Simulation summary

DFT-r2SCAN gives graţianite (Bi2MnS4) a formation energy per atom of -0.62 eV per atom.

DFT-r2SCAN gives InNbSb [Fddd, #70] a zz component of the Nb electric-field-gradient tensor in its principal axis system of -9.38 ×10²¹ V/m², an electric field gradient asymmetry η at the niobium nucleus of 0.52, a magnitude of C_Q(Nb) of 72.6 MHz, a max. NQR freq. (Nb) of 11.8 MHz, a zz component of the In electric-field-gradient tensor in its principal axis system of -28.2 ×10²¹ V/m² and an electric field gradient asymmetry η at the indium nucleus of 0.67.

DFT-r2SCAN predicts that K2PdSe2 [C2/m] has a calculated largest E_g near the Fermi energy of 1.036 eV and a calculated E_LUMO − E_HOMO of 1.036 eV.

r²SCAN+U and HSE06 gives CrF5V [C2/c, #15] an ω_LO,max of 734 1/cm.